Simulation summary

Sc2InGaO6 (P-3m1) was studied in HSE06, where its lowest ω_opt(Γ) (< 0 if imaginary) equals 63.39 cm^-1.
Within r2SCAN, In2SeI4 (I4/mmm, #139) is found to have a lowest ω_opt(Γ) (< 0 if imaginary) of 20.92 cm^-1.
Within PBEsol, AcCuOTe (P4/nmm, #129) (biaxial ε∥ = +1%, (001) plane) is found to have a lowest ω_opt(Γ) (< 0 if imaginary) of -25.85 cm^-1.
LuScTi4Co6 (I4/mmm, #139) (at p = 2.5 GPa) was studied in MACE-MPA-0 (machine-learned potential), where its lowest ω_opt(Γ) (< 0 if imaginary) equals 76.93 cm^-1.
YScCu2Ga2 (P-3m1) (at 3 GPa) was studied in PBEsol, where its lowest ω_opt(Γ) (< 0 if imaginary) equals 86.66 cm^-1.
SrAg2PbCl6 (R-3, #148) was studied in r2SCAN, where its lowest ω_opt(Γ) (< 0 if imaginary) equals 38.33 cm^-1.
TiTaMnIr (F-43m, #216) was studied in PBEsol, where its lowest ω_opt(Γ) (< 0 if imaginary) equals 155.4 cm^-1.
B2Al4P5As (P3m1, #156) (biaxial ε∥ = +0.75%, (0001) plane) was studied in r2SCAN, where its lowest ω_opt(Γ) (< 0 if imaginary) equals 62.78 cm^-1.